When trigonal dititanium carbide (R3̄m) (nonmagnetic calculation) is calculated with DFT-r2SCAN, the crystal density is 4.52 g/cm³, the cohesive energy E_c is 6.38 eV per atom and the electronic density of states at the Fermi level N(E_F) is 0.675 per eV per atom. We ran r2SCAN+rVV10 on BiSnSe₃ (R3m) and found that its crystal density is 6.85 g/cm³, its formation energy ΔE_cp relative to the most competing phases is 57 meV atom⁻¹, its cohesive energy E_c is 3.21 eV per atom and its electronic density of states at the Fermi level N(E_F) is 0.61 per eV per atom. We ran DFT-PBEsol on LiAgHgSiS₄ (Pc) and found that its crystal density is 4.631 g/cm³, its mean NN distance is 2.264 angstrom, its lattice parameter a is 6.470 angstrom, its lattice parameter b is 6.859 angstrom, its lattice parameter c is 9.994 angstrom and its angle β between the conventional lattice vectors a and c is 130.3 deg. When RbZnHTe (P2₁/m) is calculated with DFT-r2SCAN, the crystal density is 3.79 g/cm³, the formation energy ΔE_cp relative to the most competing phases is 40 meV atom⁻¹ and the cohesive energy E_c is 2.33 eV per atom. We ran DFT-r2SCAN on La₄Ti₅Si₄O₂₂ (C2/m) and found that its crystal density is 4.93 g/cm³, its formation energy ΔE_cp relative to the most competing phases is -3 meV atom⁻¹ and its cohesive energy E_c is 6.83 eV per atom. When Fe₂AlVO₆ (R3) is calculated with r2SCAN+U, the crystal density is 4.86 g/cm³ and the formation energy ΔE_cp relative to the most competing phases is 30 meV atom⁻¹. When B₃PN₂ (Cmcm) is calculated with r2SCAN+rVV10, the crystal density is 2.253 g/cm³, the mean NN distance is 1.535 angstrom, the lattice parameter a is 8.234 angstrom, the lattice parameter b is 4.746 angstrom, the lattice parameter c is 6.896 angstrom and the mean separation ⟨d⟩ between nitrogen and its 3 closest neighbors is 1.479 angstrom. When Ti3VAl2N2 (P-3m1) (P-3m1 order with 17% unlike pairs) is calculated with DFT-r2SCAN, the crystal density is 4.525 g/cm³, the mean NN distance is 2.234 angstrom, the lattice parameter a is 2.945 angstrom and the lattice parameter c is 27.01 angstrom.